DFT results

| formula | symmetry | functional | result |
|---|---|---|---|
| V3Pd in contact with InGaAs2(001) | - | r2SCAN meta-GGA | interfacial energy γ 0.43 J/m^2 |
| FePt2Cu2 | C2/m | r2SCAN meta-GGA | zz component of the Fe electric-field-gradient tensor in its principal axis system 3.95 ×10²¹ V/m²; ηQ(Fe) 0.20; zz component of the Cu electric-field-gradient tensor in its principal axis system 1.31 ×10²¹ V/m²; ηQ(Cu) 0.83; magnitude of the Cu quadrupole coupling constant 6.97 MHz; Cu NQR frequency ν_NQR (highest line) 3.87 MHz |
| Pt5Al2Ge | Pbam | r2SCAN meta-GGA | first-neighbor distance r(Pt–Ge) 2.49 Å; first-neighbor distance r(Pt–Al) 2.56 Å |
| Ca2RuSn2 | C2/m | r2SCAN meta-GGA | L* (CIELAB colour) 74; CIELAB a* (+ red, − green) -1; CIELAB yellow-blue coordinate b* 1; CIE 1976 a,b chroma 1 |
| Fr2WOCl5 | I4mm | r2SCAN+U+rVV10 shifted to the HSE06 gap | n(0) 1.86; high-frequency dielectric constant 3.47; optical constant n at 589 nm 1.92; long-wavelength birefringence 0.026; birefringence (λ = 589 nm) 0.027; Abbe value 20 |
| Na2YPuO4 | P2/m | r2SCAN meta-GGA | magnitude of the spin contribution to the plutonium magnetic moment in the presence of SOC 4.18 μB |
| Ca2C3 | C2/m | r2SCAN meta-GGA | ΔEf -0.3 eV per atom |
| Sr2ZnGa | P4/mmm | r2SCAN meta-GGA | interband imaginary permittivity ε″ at 3 eV 4.1; interband imaginary permittivity ε″ at 5 eV 4.4 |